Computed values

When LiZn2ReN4 (space group Pmn2_1, orthorhombic) is calculated with r2SCAN meta-GGA, the hole effective mass along the b axis is 0.91 m0, the hole effective mass along c is 2.2 m0 and the hole effective mass along [100] is 2.3 m0.